Computed values

When Y4AlO6(AsO4) (Cc) is calculated with r2SCAN0, the unit-cell volume is 886.4 Å³, the number of formula units Z is 4 and the volume per atom is 13.85 Å³.